First-principles data

r²SCAN run on ScZrIn2 (space group Cmmm) finished: cell volume V = 176.8 Å³, number of formula units Z = 2
r²SCAN run on Cu3HfO4 (space group C2/m) finished: cell volume V (Z = 2) = 208.3 Å³
r2SCAN+rVV10 run on Ag3GaSnO5 (space group P21/c) finished: cell volume V = 1059 Å³, number of formula units Z = 8, volume per atom = 13.24 Å³
r²SCAN run on Mn2Cu5Al (space group P4/mmm) finished: cell volume V = 100.6 Å³, number of atoms in the cell = 8
sX-LDA run on Sc2Br4ICl (space group Cm) finished: cell volume V (16 atoms) = 483.1 Å³
r2SCAN+U run on CoBr2 (space group Pnnm) finished: cell volume V = 147.5 Å³, number of formula units Z = 2, volume per atom = 24.58 Å³
SOGGA run on CdHgZn2S4 (space group P-42m) finished: cell volume V (8 atoms) = 174.0 Å³
r2SCAN+rVV10 run on AgScS2 (space group P3m1) finished: cell volume V = 82.36 Å³, number of atoms in the cell = 4
r²SCAN run on HfZrNbAu (space group P4mm) finished: cell volume V (Z = 1) = 78.92 Å³
r²SCAN run on TiTa15 (space group Pm-3m) finished: cell volume V (Z = 1) = 288.0 Å³
PBEsol run on SrLi2O2 (space group I41/amd) finished: cell volume V (20 atoms) = 267.5 Å³
HSE06 run on HfZrMoTiO8 (space group P222) finished: cell volume V = 126.1 Å³, number of atoms in the cell = 12
B3LYP run on ThSi2-type uranium disilicide finished: cell volume V = 239.6 Å³, number of formula units Z = 4
PBEsol run on PtTeSe (space group P3m1) (remark: doubtful: it relaxed to a cell whose proportions differ from the given one's by over 8%) finished: cell volume V = 65.51 Å³, number of atoms in the cell = 3, volume per atom = 21.84 Å³
optB88-vdW run on Ga3BiTe2 (space group I4/mmm) finished: cell volume V (12 atoms) = 326.9 Å³
PET-OMat-S (machine-learned potential) run on Fe2Pt3Ni3 (space group Pmmm) finished: cell volume V = 104.3 Å³, number of atoms in the cell = 8
PET-OMat-S (machine-learned potential) run on SnCdTe2 (space group R-3m) finished: cell volume V (hexagonal axes) = 368.9 Å³, number of formula units Z = 3
r2SCAN+rVV10 run on Ba8Bi5Te (space group I-4) finished: cell volume V = 1181 Å³, number of formula units Z = 2
PET-OMat-S (machine-learned potential) run on WMoGeSi3 (space group Amm2) finished: cell volume V (12 atoms) = 168.5 Å³
r²SCAN run on hexagonal close-packed magnesium metal finished: cell volume V = 45.13 Å³, number of atoms in the cell = 2
PET-OMat-S (machine-learned potential) run on IrGa (space group Pnma) finished: cell volume V = 124.0 Å³, number of formula units Z = 4
PET-MAD-S 1.6 (machine-learned potential) run on Ta2Nb2WC5 (space group R-3m) finished: cell volume V (hexagonal axes, Z = 3) = 331.2 Å³, volume per atom = 11.04 Å³
r²SCAN run on Cu2P (space group Fm-3m) finished: cell volume V = 161.5 Å³, number of atoms in the cell = 12, volume per atom = 13.46 Å³
r²SCAN run on RbAgSnBi2 (space group P-3m1) finished: cell volume V (80 atoms) = 2844 Å³, volume per atom = 35.55 Å³